First-principles data

compound	space group	theory	remark	result
monoclinic MnReB8	P2/m, #10	DFT-PBEsol	-	volume of the unit cell (10 atoms) 76.77 Å³
orthorhombic Sr3Al2N4	Pnna, #52	DFT-r2SCAN	-	volume of the unit cell (Z = 4) 563.4 Å³
stannite-type CZSiS	-	PET-OMat-S (machine-learned potential)	-	volume of the unit cell 293.3 Å³; number of formula units Z 2
Mg2CdZnO4	P4/mmm	MACE-MPA-0 (machine-learned potential)	-	volume of the unit cell 88.26 Å³; number of atoms in the cell 8; volume per atom 11.03 Å³
HfTaNbC2	C2	HISS	-	volume of the unit cell 135.8 Å³; number of formula units Z 2; volume per atom 13.58 Å³
trigonal HfZrSnSe6	P312, #149	PBE+D3(BJ)	-	volume of the unit cell (Z = 1) 225.2 Å³
HgGa2	Fm-3m	DFT-r2SCAN	-	volume of the unit cell (Z = 4) 263.3 Å³
tetragonal Zn3MnFe8S16	P-421c, #114	DFT-r2SCAN	-	volume of the unit cell 1166 Å³; number of formula units Z 2
monoclinic silver gallium ditelluride (AgGaTe2)	P21/c, #14	PET-OMat-S+D3(BJ) (machine-learned potential)	-	volume of the unit cell (Z = 4) 467.4 Å³; volume per atom 29.21 Å³
trigonal SrMn2As2	P-3m1, #164	DFT-PBEsol	not the ground state	volume of the unit cell (5 atoms) 97.52 Å³
tetragonal BaIn2AgZn	I4mm, #107	optPBE-vdW	-	volume of the unit cell 271.8 Å³; number of atoms in the cell 10
rhombohedral Y8CN3	R-3m, #166	r2SCAN+rVV10	-	volume of the unit cell (hexagonal axes) 770.0 Å³; number of atoms in the cell 36
rhombohedral CuZn	R-3m, #166	MACE-MPA-0 (machine-learned potential)	-	volume of the unit cell (hexagonal axes, 6 atoms) 78.56 Å³
orthorhombic platinum digermanide (PtGe2)	Pnnm, #58	vdW-DF3-opt2	-	volume of the unit cell (6 atoms) 106.8 Å³
WHf2TiO8	C222	DFT-PBEsol	-	volume of the unit cell 309.1 Å³; number of formula units Z 2
CSi5	P2/m	DFT-r2SCAN	-	volume of the unit cell (12 atoms) 198.5 Å³; volume per atom 16.54 Å³
orthorhombic Ti3Ru	Cmcm, #63	PET-MAD-S 1.6 (machine-learned potential)	-	volume of the unit cell 251.3 Å³; number of atoms in the cell 16
tetragonal Ta2Se	P4/nmm, #129	r2SCAN+D4	-	volume of the unit cell 114.5 Å³; number of formula units Z 2; volume per atom 19.09 Å³
delta-hafnium(III) nitride	-	DFT-PBE	-	volume of the unit cell 93.78 Å³; number of formula units Z 4; volume per atom 11.72 Å³
orthorhombic strontium metatantalate (SrTa2O6)	Pnma, #62	RPBE	-	volume of the unit cell (Z = 4) 501.1 Å³; volume per atom 13.92 Å³
hexagonal Ag6NiO4	P63mc, #186	PBE+U	-	volume of the unit cell 326.9 Å³; number of atoms in the cell 22
orthorhombic Li2CdI4	Pnma, #62	r2SCAN+rVV10	-	volume of the unit cell 915.9 Å³; number of formula units Z 4
PbGe8Si3	P3m1	DFT-PBEsol	-	volume of the unit cell 279.4 Å³; number of formula units Z 1
monoclinic WMo5Cr2N8	Cm, #8	MACE-MPA-0 (machine-learned potential)	doubtful	volume of the unit cell 306.3 Å³; number of atoms in the cell 32
rhombohedral Ca2SCl2	R-3m, #166	r2SCAN+D3(BJ)	-	volume of the unit cell (hexagonal axes) 382.9 Å³; number of formula units Z 3
monoclinic Ir2P2TeS	P21, #4	PET-OMat-S (machine-learned potential)	-	volume of the unit cell 206.4 Å³; number of formula units Z 2
orthorhombic CdSbS2Cl	Pnma, #62	DFT-PBE	-	volume of the unit cell 491.2 Å³; number of atoms in the cell 20
CaRhSe3	Cmcm	MACE-MPA-0 (machine-learned potential)	-	volume of the unit cell (Z = 4) 431.5 Å³
rhombohedral Ag5Bi	R32, #155	DFT (LDA)	-	volume of the unit cell (hexagonal axes) 322.9 Å³; number of atoms in the cell 18
AlGaS2Te	Cc	PET-MAD-S 1.6 (machine-learned potential)	-	volume of the unit cell 516.6 Å³; number of formula units Z 4; volume per atom 25.83 Å³
tetragonal Co2AlB2	P4/mbm, #127	DFT-r2SCAN	-	volume of the unit cell (10 atoms) 86.00 Å³; volume per atom 8.600 Å³
laitakarite (Bi4Se3)	-	r2SCAN+D3(BJ)	-	volume of the unit cell (hexagonal axes) 643.5 Å³; number of atoms in the cell 21; volume per atom 30.64 Å³